Computed values

Calculations on Sc3PTe (P21/m) with r2SCAN yield a DOS at EF of 0.53 per eV per atom.
With r2SCAN, we obtain for Pd2Ag5Au4 (P2/m) a shortest Pd–Pd distance of 2.67 angstrom, a minimum Pd–Ag interatomic distance of 2.74 angstrom, a minimum Pd–Au interatomic distance of 2.78 angstrom, a shortest Ag–Ag distance of 2.82 angstrom and a shortest Au–Au distance of 2.82 angstrom.
Calculations on Zr2CoZn (P4/mmm, #123) with r2SCAN yield a single-crystal elastic constant C11 of 186 GPa, a single-crystal elastic constant C12 of 89.3 GPa, a single-crystal elastic constant C13 of 96.2 GPa, a single-crystal elastic constant C33 of 167 GPa, a single-crystal elastic constant C44 of 66.1 GPa and a single-crystal elastic constant C66 of 67.2 GPa.
With r2SCAN, we obtain for AcOCl (P4/nmm, #129) a square root of the per-axis mean-square displacement (MSD) of Ac at 0 K of 0.029 angstrom, a square root of the per-axis mean-square displacement (MSD) of O at 0 K of 0.057 angstrom and a square root of the per-axis mean-square displacement (MSD) of Cl at 0 K of 0.059 angstrom.
Calculations on CoPd2 (I4/mmm, #139) with r2SCAN yield a L* of 85, a redness (a*) of 0.00, a colour coordinate b* of 3 and a chroma in the CIE L*a*b* colour space of 3.
Calculations on Na2ScCrS4 (P2/m, #10) with r2SCAN yield a Néel temperature TN of 27 K, a MFA critical temperature Tc of 86 K, a Weiss temperature of 52 K, a width of the magnon spectrum of 30 meV and a maximum magnon velocity of 3.0 km/s.
With r2SCAN, we obtain for BaCa2MgPd (P4/mmm, #123) a barium site moment of 0.20 μB and a palladium site moment of 0.08 μB.
Calculations on Ag2NiGaF8 (P2/m, #10) with HSE06 yield a theoretical band gap of 0.56 eV.
With r2SCAN with HSE06 band edges, we obtain for a La-on-Sr substitution in SrTiN2 (P4/nmm, #129) (in the growth regime where the defect forms most readily) (remark: further charges may be stable; Its formation energy is below zero at every Fermi level, so either the crystal takes up this defect in bulk, or a competing phase that would limit it isn't listed) a defect formation energy of the +1 charge state for EF at the valence band edge of -2.11 eV and a defect formation energy of the 0 charge state for EF at the valence band edge of -0.16 eV.
With HSE06, we obtain for Na2PaPuTe4 (P2/m, #10) a theoretical band gap of 0.00 eV.
Calculations on Ag3Zn5Al3 (P3m1, #156) with r2SCAN yield a bulk modulus K of 99 GPa.
Calculations on an Ag monovacancy in Ag2(NO3)Br (Pnma, #62) (4c site (0.26, 0.25, 0.97)) with r2SCAN with HSE06 band edges (remark: further charges may be stable; By its imaginary polar vibration the perfect crystal would distort at 0 K, and these numbers are for the undistorted form) yield a zero-phonon energy for electron capture at a centre of charge 0 of 2.15 eV, a lattice relaxation energy for electron capture by the 0 charge state of 0.83 eV, a mean phonon energy ħω for electron capture at q = 0 of 50 meV, a classical electron capture barrier for charge state 0 of 0.53 eV, a luminescence peak if a centre of charge 0 captures an electron radiatively of 1.32 eV and a FWHM at room temperature of the luminescence from electron capture by a centre of charge 0 of 0.55 eV.
With r2SCAN with spin–orbit coupling, we obtain for conduction-band electrons in BaAu2GeSeS3 (P1, #1) (remark: The undoped crystal's own electrons and holes change the coefficient by 10 μV/K or more up to 10¹⁸ per cm³ at 900 K, and the second set's often at heavier doping and lower temperature too. Those values hang on the gap, and on giving electrons and holes the same relaxation time. r2SCAN usually makes a gap too narrow. HSE06 gives these bands a gap of 1.44 eV) a maximum power factor divided by relaxation time at room temperature with a Seebeck coefficient magnitude of at least 100 μV/K of 4.6 ×10¹⁰ W/(m K² s).
Calculations on Ra2ZnTeO6 (P-3m1, #164) with r2SCAN yield a magnetic moment of 0.00 μB/atom.
With r2SCAN+U+rVV10, we obtain for AgFeBr4 (P-42c, #112) a Weiss temperature of -52 K.
Calculations on MgNi5P3 (Cmcm, #63) with r2SCAN yield an Im ε_inter at ħω = 0.5 eV of 71, an Im ε_inter at ħω = 0.75 eV of 42, an Im ε_inter at ħω = 1 eV of 33, an Im ε_inter at ħω = 1.25 eV of 29, an Im ε_inter at ħω = 1.5 eV of 25 and an Im ε_inter at ħω = 2 eV of 18.
With AFQMC on cohesion (against r2SCAN), we obtain for ilmenite-type LiAsO3 (R-3) an AFQMC correction to the cohesive energy of 0.06 eV atom⁻¹.
Calculations on Na2PtF6 (P321, #150) with r2SCAN (remark: signs depend on the cell's orientation) yield an electronic contribution to the Pockels coefficient r41 of 0.00 pm/V and an electronic contribution to the Pockels coefficient r11 of 0.00 pm/V.
With r2SCAN+U+rVV10, we obtain for ordered Zr0.5Ti0.5Br2 (Cm, #8) a ΔE_hull of 88 meV per atom and a crystallographic density Dx of 4.97 g/cm3.
With r2SCAN, we obtain for Ca4MgPd3 (I4/mcm, #140) a ⟨q_Bader⟩(Ca) of 1.28 e, a ⟨q_Bader⟩(Mg) of 1.33 e and a ⟨q_Bader⟩(Pd) of -2.16 e.
With r2SCAN, we obtain for Ni2PdSb6 (P-31m, #162) an intraband plasma frequency Ωp of 3.7 eV, a Fermi velocity vF (rms) of 0.56 ×10⁶ m/s, a density of states at the Fermi level for both spins of 0.36 per eV per atom, an electron-phonon coupling parameter λep of 0.24, a transport EPC parameter of 0.25 and a phonon energy ħω where cumulative λtr(ω) reaches λtr/2 of 13 meV.
Calculations on In3As2 (R-3m, #166) with LDA yield a theoretical band gap of 0.00 eV.
With r2SCAN+rVV10, we obtain for CrIr2O7 (Cmc2_1, #36) (remark: the magnetic order is undecided) a largest atomic magnetic moment of 0.64 μB, a saturation magnetisation μ_0M_s of 0.03 T, a magnitude of the spin polarization at the Fermi level of 20 % and a FM stabilisation energy against the most favourable competing order of 4 meV per magnetic atom.
Calculations on antimony-tellurium glass (42 at.% Sb and 58 at.% Te) with r2SCAN+rVV10 (remark: a learned potential made the glass) yield a harmonic specific heat at 500 K of 0.198 J/(g K) and a harmonic specific heat at 600 K of 0.198 J/(g K).